compound  space group  method  B0 [GPa]  experiment
trigonal PtIrThB  P3₂12, trigonal  r2SCAN  177  -
hexagonal WScC₂  P6₃/mmc, hexagonal  PBE  256  -
monoclinic ordered Mg₀.₂Cd₀.₂Zn₀.₆O  Cm, monoclinic  MACE-MPA-0 (machine-learned potential)  114  -
Ge3C  P-4m2  PET-OMAD-S (machine-learned potential)  103  -
cubic BiLiRb₂F₆  Fm3̄m, cubic  r2SCAN  42  -
tetragonal Co₂RuNb  P4/mmm, tetragonal  PET-OMat-S (machine-learned potential)  224  -
CsAgBr2  Cmcm  r2SCAN  19  -
CsCl-type RuSc  -  PET-OMAD-S (machine-learned potential)  141  -
tetragonal thallium monoselenide  -  r2SCAN+rVV10  31  bulk modulus 26.8 GPa (TlSe type (TlSe I), polycrystal, 298 K, high-pressure X-ray diffraction)
cubic Al₃Ag  Pm3̄m, cubic  PET-OMAD-S (machine-learned potential)  91  -
AuGaSn  P4/nmm  r2SCAN  79  -
orthorhombic PdSr  Cmcm, orthorhombic  PBEsol  44  -